## gamma-LiFeO2 (space group I41/amd)
r2SCAN+U results
remark: without LO-TO splitting
top zone-centre optical mode: 534 cm-1

## Ag2MgSiS4 (space group I-42m, no. 121)
r2SCAN+rVV10 results
D_calc: 3.85 g cm⁻³
energy relative to competing phases: 42 meV per atom
cohesive energy (E_coh): 3.91 eV/atom

## MgY2Ir2 (space group Immm, no. 71), under 1.5 GPa
DFT-LDA results
average volume per atom: 19.7 Å3/atom

## ordered Ir2Mg0.5Zn0.5Ti (space group I4/mmm, no. 139)
r2SCAN meta-GGA results
D_calc: 13.78 g cm⁻³
average distance from each atom to its closest neighbor: 2.654 Å
length of lattice vector a: 6.042 Å
cell length c: 6.299 Å
average distance from the Ti site to its 8 nearest neighbors: 2.654 Å

## Mg2In7 (space group P-31m, no. 162)
r2SCAN meta-GGA results
ρλ figure of merit along the worst transport axis: 12.3 ×10⁻¹⁶ Ω m²

## Ba2RhCu2 (space group R-3m)
r2SCAN+rVV10 results
average QTAIM atomic volume of Ba: 43.0 Å3
average QTAIM atomic volume of Rh: 24.5 Å3
average QTAIM atomic volume of Cu: 16.4 Å3

## Cu(001)/LiTaO3(10−10) (lithium niobate type) interface
r2SCAN+rVV10 with HSE06 band edges results
electron Schottky barrier: 1.36 eV

## Cd6Te5Se (space group Cm), +0.75% biaxial strain in the (010) plane
bond-order (force field) results
lowest zone-center optical phonon frequency (negative if imaginary): 40.28 cm-1

## MgNbTeO6 (space group P-31c, no. 163)
r2SCAN meta-GGA results
density of states at the Fermi energy including spin-orbit interaction: 0.09 per eV per atom

## Ibam Ba2ZnBi2(010) on Pm-3m KHgF3(100)
r2SCAN+rVV10 results
ideal work of separation (W_sep): 2.63 J/m2
d_min (film–substrate): 2.42 Å
interfacial dipole: -1.29 eV

## Ba5Pt2O9 (space group P321), C on O's site, site 3f at 0.15 0 0.5, in the growth that favours it most
r2SCAN with HSE06 band edges results
formation energy E_f of the defect with charge +2 for a Fermi level at the top of the valence band: 6.25 eV
formation energy E_f of the defect with charge +1 for a Fermi level at the top of the valence band: 6.82 eV
formation energy E_f of the defect with charge 0 for a Fermi level at the top of the valence band: 7.76 eV
formation energy E_f of the defect with charge -1 for a Fermi level at the top of the valence band: 9.43 eV
formation energy E_f of the defect with charge -2 for a Fermi level at the top of the valence band: 12.76 eV

## Tb3Cu4Ge4 (space group Immm, no. 71)
r2SCAN meta-GGA results
optical dielectric constant (real part, 633 nm): 5.8
Im(ε) at 633 nm: 18

## La2AlSi(0 1 0) (space group Pmc21, no. 26), 18.2 Å thick film
HSE06 hybrid DFT results
theoretical E_gap: 0.00 eV

## SrPb2Se3 (space group P-3m1)
DFT (PBEsol) results
Debye temperature from elastic wave velocities: 215.8 K

## AuCu3-type USn3
rVV10 results
remark: not the ground state; doubtful
magnetic moment per atom: 0.52 μB per atom

## WO3 (space group Pnma, no. 62), holes
r2SCAN + SOC results
remark: The undoped crystal's own electrons and holes change the coefficient by 10 μV/K or more up to 10¹⁹ per cm³ at 900 K, and the second set's often at heavier doping and lower temperature too. Those values hang on the gap, and on giving electrons and holes the same relaxation time. r2SCAN usually makes a gap too narrow. HSE06 gives these bands a gap of 1.95 eV
thermoelectric power (TEP) at 900 K with doping of 1e+18 per cubic centimetre: 161 μV K⁻¹
thermoelectric power (TEP) at 900 K with doping of 1e+19 per cubic centimetre: 688 μV K⁻¹
thermoelectric power (TEP) at 900 K with doping of 1e+20 per cubic centimetre: 504 μV K⁻¹
thermoelectric power (TEP) at 900 K with doping of 1e+21 per cubic centimetre: 306 μV K⁻¹

## BaBi2O5 (space group Cmcm, no. 63), holes
r2SCAN + SOC results
remark: The undoped crystal's own electrons and holes change the coefficient by 10 μV/K or more up to 10²⁰ per cm³ at 300 K, up to 10²¹ at 600 K and up to 10²¹ at 900 K, and the second set's often at heavier doping and lower temperature too. Those values, of which some even have their sign reversed, hang on the overlap, and on giving electrons and holes the same relaxation time. r2SCAN can close a real gap. HSE06 gives these bands no gap
thermoelectric power (TEP) at 600 K with doping of 1e+18 per cubic centimetre: -13 μV K⁻¹
thermoelectric power (TEP) at 600 K with doping of 1e+19 per cubic centimetre: -9 μV K⁻¹
thermoelectric power (TEP) at 600 K with doping of 1e+20 per cubic centimetre: 31 μV K⁻¹
thermoelectric power (TEP) at 600 K with doping of 1e+21 per cubic centimetre: 110 μV K⁻¹

## perovskite HoScO3, conduction electrons
HSE06 hybrid DFT results
maximum S²σ/τ at 300 K: 28 ×10¹⁰ W/(m K² s)
maximum S²σ/τ at 600 K: 44 ×10¹⁰ W/(m K² s)
maximum S²σ/τ at 900 K: 47 ×10¹⁰ W/(m K² s)

## MgZrTeO6 (space group P-31c, no. 163)
r2SCAN meta-GGA results
Mg-site Vzz: 0.32 ×10²¹ V/m²
asymmetry parameter η of the Mg EFG tensor: 0.00
magnitude of e²qQ/h at the Mg site: 1.54 MHz
max. NQR freq. (Mg): 0.463 MHz
Zr-site Vzz: 10.6 ×10²¹ V/m²
asymmetry parameter η of the Zr EFG tensor: 0.00

## Zn3As2 (space group P42/nmc, no. 137)
DFT (PBEsol) results
ΔEf: -0.10 eV/atom
measured: formation enthalpy = -136 kJ/mol

## SrC2-I
diffusion Monte Carlo on cohesion (with LDA's fixed nodes) results
E_coh (DMC): 5.79 eV/atom

## R-3m PtCoO2(0001) contact to Pca21 ZrO2(110), coincidence cell 2
r2SCAN+rVV10 with HSE06 band edges results
remark: this method failed a lab check: a barrier's change between two metals on one substrate
electron Schottky barrier: 2.67 eV
hole Schottky barrier: 2.83 eV

## Ba2FePtO6 (space group Fm-3m, no. 225)
r2SCAN+U results
density of states at the Fermi energy including spin-orbit interaction: 0.36 per eV per atom

## (NO)(IF5)(NO3) (space group P-1, no. 2)
r2SCAN+rVV10 results
closest N–O contact distance: 1.09 Å
closest I–F contact distance: 1.84 Å

## TiGe3C4 (space group P3m1, no. 156)
r2SCAN meta-GGA results
average volume per atom: 12.3 Å3/atom

## SrY3In4 (space group P4/mmm)
r2SCAN meta-GGA results
R(450 nm): 64 %
R(550 nm): 63 %
R(633 nm): 59 %
R(650 nm): 58 %

## Ca2NpO5 (space group C2/c, no. 15)
r2SCAN meta-GGA results
ΔE_hull: 13 meV per atom
cohesive energy (E_coh): 6.13 eV/atom
D_calc: 5.49 g cm⁻³
formation energy per atom including spin-orbit coupling: -3.325 eV/atom

## Cs10O3I4 (space group I4/mmm)
r2SCAN+rVV10 results
ΔE_hull: 56 meV per atom
cohesive energy (E_coh): 2.79 eV/atom
D_calc: 4.44 g cm⁻³
formation energy per atom including spin-orbit coupling: -1.478 eV/atom

## Pnma NdRhO3(100)/P63mc ZnO(10-10) heterointerface
r2SCAN+rVV10 with HSE06 band edges results
remark: 4f levels left out
valence band offset ΔEv (positive if lower in ZnO): 1.17 eV
conduction band offset ΔEc (positive if lower in ZnO): 0.911 eV

## ScRh5In4 (space group P4/mmm, no. 123)
r2SCAN meta-GGA results
mean Bader charge on scandium atoms: 1.59 e
mean Bader charge on rhodium atoms: -0.84 e
mean Bader charge on indium atoms: 0.66 e

## MgB2C2 (space group Cmce)
r2SCAN + SOC results
remark: The undoped crystal's own electrons and holes change the coefficient by 10 μV/K or more up to 10¹⁸ per cm³ at 900 K, and the second set's often at heavier doping and lower temperature too. Those values hang on the gap, and on giving electrons and holes the same relaxation time. r2SCAN usually makes a gap too narrow. HSE06 gives these bands a gap of 1.85 eV
intrinsic S at T = 600 K (DOS scattering model): -221 μV K⁻¹
intrinsic S at T = 900 K (DOS scattering model): -121 μV K⁻¹

## Sc6P3Se2S (space group C2/m, no. 12)
r2SCAN meta-GGA results
Se-site Vzz: 0.69 ×10²¹ V/m²
asymmetry parameter η of the Se EFG tensor: 0.84
S-site Vzz: -0.44 ×10²¹ V/m²
asymmetry parameter η of the S EFG tensor: 0.52
magnitude of e²qQ/h at the S site: 0.744 MHz
max. NQR freq. (S): 0.388 MHz